DFT results

With r2SCAN+rVV10 shifted to the HSE06 gap, we obtain for RbSb3Se5 in Pnma a theoretical absorption onset energy minus bandgap of 0.05 eV, a photon energy at which the direct absorption coefficient reaches 10 μm⁻¹ of 1.77 eV, a 589 nm absorption coefficient due to k-conserving transitions of 25 per μm and a theoretical maximum power conversion efficiency of a 0.5 μm thick solar cell from direct absorption of 29.6 %.